Computed values

Crystal, Space group, Case, Method, Remark, Result
Al4SiO8, "C2/m, #12", "vacant aluminum site, site 4i at 0.46 0 0.28", r²SCAN with HSE06 band edges, -, transition level above valence band (-2/-3) 3.55 eV; transition level below conduction band (-2/-3) 3.08 eV
Zn4P6ON12, I-43m, N on Zn's site, r²SCAN with HSE06 band edges, -, transition level above valence band (-1/-2) 3.54 eV; transition level below conduction band (-1/-2) 1.09 eV; transition level above valence band (-2/-3) 4.62 eV; transition level below conduction band (-2/-3) 0.02 eV
CaMg3(CO3)4, R32, "Cl on O's site, site 9e at 0.86 0 0.5", r²SCAN with HSE06 band edges, -, transition level above valence band (+1/0) 4.29 eV; transition level below conduction band (+1/0) 2.74 eV; transition level above valence band (0/-1) 4.57 eV; transition level below conduction band (0/-1) 2.46 eV
Ba3In2P4, "C2/c, #15", vacant indium site, HSE, further charges may be stable, transition level above valence band (+3/+1) 0.30 eV; transition level below conduction band (+3/+1) 1.52 eV; transition level above valence band (+1/-1) 0.84 eV; transition level below conduction band (+1/-1) 0.98 eV; transition level above valence band (-1/-3) 1.09 eV; transition level below conduction band (-1/-3) 0.73 eV
ThNI (thorium nitride iodide), "P4/nmm, #129", yttrium at the thorium position, r²SCAN+rVV10 with HSE06 band edges, further charges may be stable, transition level above valence band (+3/-1) 0.73 eV; transition level below conduction band (+3/-1) 2.99 eV
Si (elemental silicon), -, tin–nitrogen complex (Sn_{Si}–N_{i}), r²SCAN, -, transition level above valence band (+1/0) 0.36 eV; transition level above valence band (0/-1) 0.80 eV
MgSnP2, "I-42d, #122", vacant magnesium site, r²SCAN with HSE06 band edges, further charges may be stable, transition level above valence band (+1/0) 0.87 eV; transition level below conduction band (+1/0) 1.23 eV; transition level above valence band (0/-2) 0.99 eV; transition level below conduction band (0/-2) 1.11 eV
Li8Nb2O9, "P-1, #2", "chlorine at the oxygen position, site 2i at 0.42 0.36 0.06", r²SCAN with HSE06 band edges, further charges may be stable, transition level above valence band (+1/0) 3.95 eV
TiSiO4 (titanium orthosilicate), "F-43m, #216", oxygen interstitial, r²SCAN with HSE06 band edges, -, transition level above valence band (+1/0) 1.01 eV; transition level below conduction band (+1/0) 4.85 eV; transition level above valence band (0/-1) 3.36 eV; transition level below conduction band (0/-1) 2.49 eV; transition level above valence band (-1/-2) 4.00 eV; transition level below conduction band (-1/-2) 1.85 eV
K2ZrGe2O7, C2/c, Dy on K's site, HSE, further charges may be stable; 4f levels left out, transition level above valence band (+2/0) 3.98 eV; transition level below conduction band (+2/0) 1.96 eV
RbBSe3, P21/c, "I on Se's site, site 4e at 0.04 0.69 0.86", DD-RSH-CAM, further charges may be stable, transition level above valence band (+1/-1) 1.70 eV; transition level below conduction band (+1/-1) 1.58 eV
AgCuCdSiSe4, "I-4, #82", vacant silver site, HSE, -, transition level above valence band (0/-1) 0.07 eV; transition level below conduction band (0/-1) 1.30 eV
AlN (aluminium nitride), -, nitrogen–nitrogen complex (N_{i}–N_{i}), HSE, -, transition level above valence band (+2/+1) 2.07 eV; transition level below conduction band (+2/+1) 3.53 eV; transition level above valence band (+1/0) 2.68 eV; transition level below conduction band (+1/0) 2.92 eV; transition level above valence band (0/-1) 3.42 eV; transition level below conduction band (0/-1) 2.18 eV
ZnTe (zinc telluride), -, aluminum–aluminum complex (Al_{Zn}–Al_{Zn}), r²SCAN, -, transition level above valence band (+2/0) 1.44 eV
amorphous La2Hf2O7, -, "Mo on Hf's site, mean over sites", HSE, this method failed its lab check; a learned potential made the glass, transition level above valence band (+2/+1) 2.29 eV; transition level below conduction band (+2/+1) 3.04 eV; transition level above valence band (+1/0) 3.05 eV; transition level below conduction band (+1/0) 2.28 eV; transition level above valence band (0/-1) 3.65 eV; transition level below conduction band (0/-1) 1.68 eV
scheelite-type yttrium vanadate, "I4_1/a, #88", fluorine at the oxygen position, r²SCAN with HSE06 band edges, -, transition level above valence band (+1/0) 2.88 eV; transition level below conduction band (+1/0) 1.52 eV
orthorhombic antimony(III) sulfide, -, "sulfur-on-antimony antisite, site 4c at 0.03 0.25 0.17", HSE, -, transition level above valence band (+1/-1) 0.63 eV; transition level below conduction band (+1/-1) 1.20 eV
SrCuScSe3, "P2_1/m, #11", lanthanum at the strontium position, r²SCAN with HSE06 band edges, -, transition level above valence band (+1/0) 1.27 eV; transition level below conduction band (+1/0) 0.03 eV
La4Bi2S9, "Pnma, #62", "vacant bismuth site, site 4c at 0.43 0.25 0.44", HSE, -, transition level above valence band (-1/-3) 1.04 eV; transition level below conduction band (-1/-3) 0.67 eV
BaP8, "P-1, #2", "carbon at the phosphorus position, site 2i at 0.1 0.73 0.96", r²SCAN with HSE06 band edges, -, transition level above valence band (+1/0) 0.11 eV; transition level below conduction band (+1/0) 1.33 eV; transition level above valence band (0/-1) 0.56 eV; transition level below conduction band (0/-1) 0.88 eV
Li7NbO6, "R3, #146", "chlorine at the oxygen position, site 9b at 0.05 0.35 0.93", r²SCAN with HSE06 band edges, "further charges may be stable; The perfect crystal gains by a distortion that a defect or a carrier set off in another calculation, so it is probably unstable at 0 K, and these numbers are for the undistorted form", transition level above valence band (+1/0) 4.38 eV
MgZnO2, "Pmc2_1, #26", "chlorine at the oxygen position, site 2a at 0 0.16 0.62", r²SCAN with HSE06 band edges, further charges may be stable, transition level above valence band (+1/0) 3.77 eV; transition level below conduction band (+1/0) 0.08 eV
AuSeO3, "P-1, #2", "chlorine at the oxygen position, site 2i at 0.39 0.06 0.82", DD-RSH-CAM, -, transition level above valence band (+1/0) 1.64 eV; transition level below conduction band (+1/0) 1.53 eV
Lu2WO6, "P2_12_12_1, #19", "vacant oxygen site, site 4a at 0.09 0.84 0.03", r²SCAN with HSE06 band edges, -, transition level above valence band (+2/+1) 3.88 eV; transition level below conduction band (+2/+1) 1.08 eV; transition level above valence band (+1/0) 3.92 eV; transition level below conduction band (+1/0) 1.05 eV; transition level above valence band (0/-1) 4.43 eV; transition level below conduction band (0/-1) 0.53 eV
ZnInGaO4 (IGZO), "R3m, #160", strontium at the indium position, r²SCAN with HSE06 band edges, further charges may be stable, transition level above valence band (0/-1) 0.70 eV; transition level below conduction band (0/-1) 2.31 eV
BaHgSe2, "Pmc2_1, #26", "lithium at the mercury position, site 2b at 0.5 0.14 0.51", r²SCAN+rVV10 with HSE06 band edges, -, transition level above valence band (+1/0) 0.36 eV; transition level below conduction band (+1/0) 1.21 eV; transition level above valence band (0/-1) 0.45 eV; transition level below conduction band (0/-1) 1.11 eV
T2-MgAl2C2, -, magnesium-on-aluminum antisite, r²SCAN with HSE06 band edges, further charges may be stable, transition level above valence band (0/-1) 0.24 eV; transition level below conduction band (0/-1) 2.25 eV
Hg3Se2Cl2, "I2_13, #199", nitrogen at the selenium position, r²SCAN+rVV10 with HSE06 band edges, -, transition level above valence band (+3/+2) 0.06 eV; transition level below conduction band (+3/+2) 2.82 eV; transition level above valence band (0/-1) 1.58 eV; transition level below conduction band (0/-1) 1.31 eV
GaAlF6, "R-3, #148", sulfur at the fluorine position, r²SCAN with HSE06 band edges, further charges may be stable, transition level above valence band (+3/+1) 2.80 eV; transition level below conduction band (+3/+1) 6.12 eV; transition level above valence band (+1/0) 3.74 eV; transition level below conduction band (+1/0) 5.18 eV; transition level above valence band (0/-1) 6.04 eV; transition level below conduction band (0/-1) 2.88 eV
weberite-type Y3TaO7, "C222_1, #20", "vacant oxygen site, site 8c at 0.18 0.37 0.54", DD-RSH-CAM, -, transition level above valence band (+2/0) 4.78 eV; transition level below conduction band (+2/0) 1.73 eV; transition level above valence band (0/-1) 4.80 eV; transition level below conduction band (0/-1) 1.70 eV; transition level above valence band (-1/-2) 5.44 eV; transition level below conduction band (-1/-2) 1.06 eV
CaSe2O5, Pbca, La on Ca's site, HSE, -, transition level above valence band (+1/-1) 3.39 eV; transition level below conduction band (+1/-1) 1.51 eV
monoclinic zirconium oxide, -, "silicon at the oxygen position, site 4e at 0.43 0.17 0.66", r²SCAN with HSE06 band edges, further charges may be stable, transition level above valence band (+4/+2) 3.34 eV; transition level below conduction band (+4/+2) 1.87 eV; transition level above valence band (+2/0) 4.18 eV; transition level below conduction band (+2/0) 1.03 eV; transition level above valence band (0/-2) 4.60 eV; transition level below conduction band (0/-2) 0.60 eV